Computed values

formula & symmetry & case & theory & real part of the film's complex refractive index at 365 nm & thin-film extinction coefficient (k) at λ = 365 nm \\
\hline
Sr3AuSi3 & C2/m & gap: HSE06, wavelength: 365, period: 100, width: 30, height: 150 & r²SCAN, with independent particles & 2.38 & 2.12 \\
Re$_3$CoOs & Cmcm & gap: HSE06, wavelength: 365, period: 100, width: 30, height: 150 & r²SCAN, with independent particles & 3.92 & 3.77 \\